DFT results

formula  symmetry  method  result
V2CuS4  Imm2  HSEsol  unit-cell volume (14 atoms) 241.8 Å³
SrPr2MnO5  I4/mcm  PBE+U  unit-cell volume 548.6 Å³; number of formula units Z 4; volume per atom 15.24 Å³
BaSrO2  P4/mmm  rigid-ion Morse (force field)  unit-cell volume (4 atoms) 76.11 Å³
Co2NBr  C2  r2SCAN+rVV10  unit-cell volume (16 atoms) 241.8 Å³
Ag2HCl  R-3m  SevenNet-l3i5 (machine-learned potential)  unit-cell volume (hexagonal axes) 192.5 Å³; number of atoms in the cell 12
Zn3GaAlO6  R3m  r2SCAN  unit-cell volume (hexagonal axes, Z = 3) 353.1 Å³; volume per atom 10.70 Å³
Bi2Pd  Fm-3m  r2SCAN  unit-cell volume (12 atoms) 315.4 Å³; volume per atom 26.28 Å³
Sm2Ti2O5S2  I4/mmm  r2SCAN0  unit-cell volume 332.0 Å³; number of formula units Z 2
MoCu3Co2  P-6m2  EAM (force field)  unit-cell volume 76.03 Å³; number of formula units Z 1; volume per atom 12.67 Å³
rorisite (CaFCl)  P4/nmm  PET-OMat-S (machine-learned potential)  unit-cell volume 106.0 Å³; number of atoms in the cell 6
La4Ga2Al4SnGe  Imm2  LDA  unit-cell volume 563.6 Å³; number of formula units Z 2
Cu2ZnTiS4  I-4  optB88-vdW  unit-cell volume 309.7 Å³; number of atoms in the cell 16; volume per atom 19.36 Å³
body-centered cubic molybdenum  -  rSCAN  unit-cell volume (2 atoms) 31.24 Å³
AgIn  P2_1/m  HISS  unit-cell volume 83.94 Å³; number of atoms in the cell 4
Y2Ir3Sn5  Cmc21  r2SCAN  unit-cell volume (Z = 4) 844.4 Å³; volume per atom 21.11 Å³
Ca3WInAs5  Cm  r2SCAN  unit-cell volume (160 atoms) 3998 Å³
C6H4ClNO  P21  r2SCAN+D3(BJ)  unit-cell volume 299.3 Å³; number of atoms in the cell 26; volume per atom 11.51 Å³
MoGeSi  Cmcm  SevenNet-0 (machine-learned potential)  unit-cell volume 174.9 Å³; number of formula units Z 4
zinc-blende MnN  F-43m  PBEsol  unit-cell volume 74.42 Å³; number of atoms in the cell 8; volume per atom 9.303 Å³
Ti2MoC2Si  P-6m2  r2SCAN+D3(BJ)-ATM  unit-cell volume (12 atoms) 141.4 Å³
Bi2MgPdO6  P2_1/c  r2SCAN  unit-cell volume (20 atoms) 248.2 Å³; volume per atom 12.41 Å³
Ge9Si  I-4  PBEsol  unit-cell volume 450.1 Å³; number of formula units Z 2; volume per atom 22.50 Å³
Y3Bi5Se12  R3m  r2SCAN+rVV10  unit-cell volume (hexagonal axes, Z = 3) 1729 Å³; volume per atom 28.82 Å³
TeAsBr  P3m1  r2SCAN+D3(BJ)  unit-cell volume (3 atoms) 85.99 Å³
Y3AgIn2  P4/mmm  r2SCAN  unit-cell volume (6 atoms) 154.1 Å³
Ga5PAs3Sb  R3m  r2SCAN+SOC  unit-cell volume (hexagonal axes) 702.2 Å³; number of formula units Z 3
Ba(N3)Br  P21/m  r2SCAN  unit-cell volume (Z = 2) 207.7 Å³; volume per atom 20.77 Å³
NaCuNiSe2  Cm  SevenNet-0 (machine-learned potential)  unit-cell volume 193.2 Å³; number of formula units Z 2
NbZr2TiN4  Pmm2  r2SCAN  unit-cell volume 88.94 Å³; number of atoms in the cell 8
LiRaBr3  R-3c  r2SCAN+rVV10  unit-cell volume (hexagonal axes) 858.3 Å³; number of atoms in the cell 30
SnGeSi2O8  C2  r2SCAN  unit-cell volume 362.3 Å³; number of formula units Z 2
hafnium germanate  Cmmm  PBE  unit-cell volume 135.2 Å³; number of formula units Z 2